Calculated properties

At the HSE06 + spin-orbit coupling level, In0.375Ga0.625P0.5Sb0.5/InAs, (001) orientation, at the in-plane lattice constant of InAs0.5625P0.4375 shows a conduction-band offset (second layer minus the first layer) of -0.680 eV, a valence-band offset (first layer minus the second layer) of 0.229 eV, a calculated E_g(first layer) of 0.764 eV and a calculated E_g(second layer) of 0.314 eV.

According to HSE06 + spin-orbit coupling, Hg0.4375Zn0.1875Cd0.375S/Ge on Ge(110) (remark: this method failed a lab check: barrier for electrons) has a conduction-band offset (second layer minus the first layer) of 0.750 eV.

According to HSE06 + spin-orbit coupling, AlSb/In0.5Al0.5P0.4375Sb0.5625, (001) orientation, at the in-plane lattice constant of GaSb has a conduction-band offset (second layer minus the first layer) of -0.317 eV, a valence-band offset (first layer minus the second layer) of 0.107 eV, a calculated E_g(first layer) of 1.456 eV and a calculated E_g(second layer) of 1.247 eV.

At the HSE06 + spin-orbit coupling level, AlxGa1−xP (x = 0.6875)/AlxGa1−xP (x = 0.5625), (110) orientation, at the in-plane lattice constant of Al0.6875Ga0.3125P shows a conduction-band offset (second layer minus the first layer) of 0.073 eV, a valence-band offset (first layer minus the second layer) of -0.078 eV, a calculated E_g(first layer) of 2.236 eV and a calculated E_g(second layer) of 2.232 eV.

According to HSE06 + spin-orbit coupling, InxAl1−xP (x = 0.125)/InxAl1−xP (x = 0.6875), (001) orientation, at the in-plane lattice constant of GaAs has a conduction-band offset (second layer minus the first layer) of 0.446 eV, a valence-band offset (first layer minus the second layer) of -0.258 eV, a calculated E_g(first layer) of 1.949 eV and a calculated E_g(second layer) of 2.137 eV.

At the HSE06 + spin-orbit coupling level, GaSb/In0.1875Ga0.8125Sb on Al0.0625Ga0.9375Sb(001) shows a conduction-band offset (second layer minus the first layer) of -0.096 eV, a valence-band offset (first layer minus the second layer) of -0.064 eV, a calculated E_g(first layer) of 0.585 eV and a calculated E_g(second layer) of 0.425 eV.

According to HSE06 + spin-orbit coupling, InP/In0.6875Al0.3125As0.5625P0.4375 on InP(110) has a conduction-band offset (second layer minus the first layer) of 0.143 eV, a valence-band offset (first layer minus the second layer) of -0.145 eV, a calculated E_g(first layer) of 1.384 eV and a calculated E_g(second layer) of 1.382 eV.

At the HSE06 + spin-orbit coupling level, AlxGa1−xAs (x = 0.5625)/InxAl1−xP (x = 0.5625), (001) orientation, at the in-plane lattice constant of GaAs shows a conduction-band offset (second layer minus the first layer) of -0.130 eV, a valence-band offset (first layer minus the second layer) of 0.377 eV, a calculated E_g(first layer) of 1.956 eV and a calculated E_g(second layer) of 2.203 eV.

At the a dielectric-dependent hybrid + spin-orbit coupling level, β-AlxIn1−xGaO3 (x = 0.5)/β-AlInxGa1−xO3 (x = 0.5), (−201) orientation, at the in-plane lattice constant of β-AlIn0.5Ga0.5O3 shows a conduction-band offset (second layer minus the first layer) of 0.193 eV, a calculated E_g(first layer) of 4.76 eV and a calculated E_g(second layer) of 5.14 eV.

At the HSE06 + spin-orbit coupling level, Al0.625Ga0.375As0.6875P0.3125/AlAs on GaAs(110) shows a conduction-band offset (second layer minus the first layer) of -0.109 eV, a valence-band offset (first layer minus the second layer) of 0.111 eV, a calculated E_g(first layer) of 1.967 eV and a calculated E_g(second layer) of 1.969 eV.

According to HSE06 + spin-orbit coupling, AlSb/In0.6875Ga0.3125As on InAs(001) has a conduction-band offset (second layer minus the first layer) of -1.340 eV, a valence-band offset (first layer minus the second layer) of 0.125 eV, a calculated E_g(first layer) of 1.419 eV and a calculated E_g(second layer) of 0.205 eV.

At the HSE06 + spin-orbit coupling level, InxGa1−xAs (x = 0.375)/GaAs1−xSbx (x = 0.25), (001) orientation, at the in-plane lattice constant of In0.375Al0.625As shows a conduction-band offset (second layer minus the first layer) of 0.273 eV, a valence-band offset (first layer minus the second layer) of -0.258 eV, a calculated E_g(first layer) of 0.726 eV and a calculated E_g(second layer) of 0.742 eV.

At the HSE06 + spin-orbit coupling level, AlxGa1−xAs (x = 0.25)/GaAs1−xPx (x = 0.1875), (001) orientation, at the in-plane lattice constant of GaAs shows a conduction-band offset (second layer minus the first layer) of -0.0757 eV, a valence-band offset (first layer minus the second layer) of -0.0884 eV, a calculated E_g(first layer) of 1.62 eV and a calculated E_g(second layer) of 1.46 eV.

At the HSE06 + spin-orbit coupling level, ZnxCd1−xSe (x = 0.3125)/Zn0.25Cd0.4375Mg0.3125S0.875Se0.125, (001) orientation, at the in-plane lattice constant of InP shows a conduction-band offset (second layer minus the first layer) of 0.464 eV, a valence-band offset (first layer minus the second layer) of 0.610 eV, a calculated E_g(first layer) of 1.56 eV and a calculated E_g(second layer) of 2.63 eV.

At the HSE06 + spin-orbit coupling level, In0.1875Ga0.8125As0.75P0.25/Ge1−xSnx (x = 0.09375), (110) orientation, at the in-plane lattice constant of Ge0.90625Sn0.09375 (remark: this method failed a lab check: barrier for electrons) shows a conduction-band offset (second layer minus the first layer) of -0.055 eV.

According to a dielectric-dependent hybrid + spin-orbit coupling, K0.5Na0.5TaO3/PbHf0.75Ge0.25O3 on PbHf0.75Ge0.25O3(001) (remark: this method failed a lab check: barrier for electrons) has a conduction-band offset (second layer minus the first layer) of 0.250 eV.

According to a dielectric-dependent hybrid + spin-orbit coupling, β-(AlxGa1−x)2O3 (x = 0.125)/β-Al1.25In0.5Ga0.25O3, (−201) orientation, at the in-plane lattice constant of β-Ga2O3 has a conduction-band offset (second layer minus the first layer) of 0.459 eV, a calculated E_g(first layer) of 5.247 eV and a calculated E_g(second layer) of 5.586 eV.

At the HSE06 + spin-orbit coupling level, In0.4375Al0.5625As0.375Sb0.625/GaAs1−xSbx (x = 0.6875), (110) orientation, at the in-plane lattice constant of GaSb shows a conduction-band offset (second layer minus the first layer) of -0.571 eV, a valence-band offset (first layer minus the second layer) of -0.332 eV, a calculated E_g(first layer) of 1.083 eV and a calculated E_g(second layer) of 0.179 eV.

At the HSE06 + spin-orbit coupling level, Si1−xGex (x = 0.46875)/Si1−xSnx (x = 0.09375), (001) orientation, at the in-plane lattice constant of Si0.5Ge0.5 shows a conduction-band offset (second layer minus the first layer) of -0.217 eV, a valence-band offset (first layer minus the second layer) of 0.101 eV, a calculated E_g(first layer) of 0.955 eV and a calculated E_g(second layer) of 0.839 eV.

At the HSE06 + spin-orbit coupling level, InxAl1−xN (x = 0.3125)/InxGa1−xN (x = 0.1875), (0001) orientation, at the in-plane lattice constant of GaN shows a conduction-band offset (second layer minus the first layer) of -0.325 eV, a calculated E_g(first layer) of 2.908 eV and a calculated E_g(second layer) of 2.385 eV.

According to HSE06 + spin-orbit coupling, InxGa1−xSb (x = 0.1875)/InxAl1−xAs (x = 0.875), (001) orientation, at the in-plane lattice constant of GaSb has a conduction-band offset (second layer minus the first layer) of -0.641 eV, a valence-band offset (first layer minus the second layer) of 0.664 eV, a calculated E_g(first layer) of 0.425 eV and a calculated E_g(second layer) of 0.448 eV.

According to HSE06 + spin-orbit coupling, CdS/CdS1−xSex (x = 0.3125), (110) orientation, at the in-plane lattice constant of InP has a conduction-band offset (second layer minus the first layer) of -0.010 eV, a valence-band offset (first layer minus the second layer) of -0.278 eV, a calculated E_g(first layer) of 2.087 eV and a calculated E_g(second layer) of 1.799 eV.

According to HSE06 + spin-orbit coupling, InAs/GaAs1−xSbx (x = 0.875), (001) orientation, at the in-plane lattice constant of InP has a conduction-band offset (second layer minus the first layer) of 0.941 eV, a valence-band offset (first layer minus the second layer) of -0.600 eV, a calculated E_g(first layer) of 0.319 eV and a calculated E_g(second layer) of 0.659 eV.

At the HSE06 + spin-orbit coupling level, InP/InxGa1−xAs (x = 0.625), (001) orientation, at the in-plane lattice constant of InP shows a conduction-band offset (second layer minus the first layer) of -0.377 eV, a valence-band offset (first layer minus the second layer) of -0.472 eV, a calculated E_g(first layer) of 1.384 eV and a calculated E_g(second layer) of 0.536 eV.

At the a dielectric-dependent hybrid + spin-orbit coupling level, K0.5Na0.5Ta0.5Nb0.5O3/KxAg1−xTaO3 (x = 0.5), (001) orientation, at the in-plane lattice constant of SrTiO3 (remark: this method failed a lab check: barrier for electrons) shows a conduction-band offset (second layer minus the first layer) of 0.309 eV.

At the HSE06 + spin-orbit coupling level, CdS0.125Se0.875/CdSe on CdSe(001) shows a conduction-band offset (second layer minus the first layer) of -0.007 eV, a valence-band offset (first layer minus the second layer) of -0.034 eV, a calculated E_g(first layer) of 1.428 eV and a calculated E_g(second layer) of 1.387 eV.

At the a dielectric-dependent hybrid + spin-orbit coupling level, LaAlxY1−xO3 (x = 0.5)/BaHfxTi1−xO3 (x = 0.25), (001) orientation, at the in-plane lattice constant of BaHf0.25Ti0.75O3 (remark: this method failed a lab check: barrier for electrons) shows a conduction-band offset (second layer minus the first layer) of -3.208 eV.

At the a dielectric-dependent hybrid + spin-orbit coupling level, Ba0.5Sr0.5Sn0.25Ge0.75O3/KNbO3, (001) orientation, at the in-plane lattice constant of Ba0.5Sr0.5Sn0.25Ge0.75O3 (remark: this method failed a lab check: barrier for electrons) shows a conduction-band offset (second layer minus the first layer) of 0.486 eV.

At the HSE06 + spin-orbit coupling level, InxGa1−xAs (x = 0.625)/InxGa1−xAs (x = 0.9375), (110) orientation, at the in-plane lattice constant of InAs0.625P0.375 shows a conduction-band offset (second layer minus the first layer) of 0.033 eV, a valence-band offset (first layer minus the second layer) of -0.016 eV, a calculated E_g(first layer) of 0.330 eV and a calculated E_g(second layer) of 0.347 eV.

According to HSE06 + spin-orbit coupling, InxGa1−xAs (x = 0.875)/AlSb, (001) orientation, at the in-plane lattice constant of InAs has a conduction-band offset (second layer minus the first layer) of 1.353 eV, a valence-band offset (first layer minus the second layer) of -0.190 eV, a calculated E_g(first layer) of 0.256 eV and a calculated E_g(second layer) of 1.419 eV.

According to HSE06 + spin-orbit coupling, Si0.78125Ge0.125Sn0.09375/Si0.875Ge0.125 on Si0.875Ge0.125(001) has a conduction-band offset (second layer minus the first layer) of 0.0123 eV, a valence-band offset (first layer minus the second layer) of 0.377 eV, a calculated E_g(first layer) of 0.681 eV and a calculated E_g(second layer) of 1.07 eV.

According to a dielectric-dependent hybrid + spin-orbit coupling, KTaO3/PbZrO3, (001) orientation, at the in-plane lattice constant of NdScO3 (remark: this method failed a lab check: barrier for electrons) has a conduction-band offset (second layer minus the first layer) of 0.547 eV.